Ti<sub>8</sub>MgCd<sub>3</sub> (C2/m)
functional: DFT-HSE06
remark: doubtful: the average over energy may be far from the value at the Fermi level itself, and can even change the other way
electronic density of states near the Fermi level (within about 0.4 eV): 0.409 states/eV per atom

bilayer with MoTe<sub>2</sub> on top of GeH
functional: HSE06 with r2SCAN's spin-orbit shift
calculated bandgap of the bottom layer: 1.952 eV
calculated bandgap of the top layer: 1.367 eV

double perovskite LiLa<sub>2</sub>ReO<sub>6</sub>
functional: r2SCAN shifted to the HSE06 gap
calculated absorption threshold measured from the band-gap energy: 0.08 eV
direct absorption onset at α = 10 μm⁻¹: 1.76 eV
direct-transition absorption coefficient α(589 nm): 0.64 per μm
η<sub>max</sub> of an ideal 0.5 μm thick solar cell (direct transitions only): 23.0 %

TlInRuH6 (P312)
functional: DFT-PBEsol
ΔH<sub>f</sub>: 0.01 eV per atom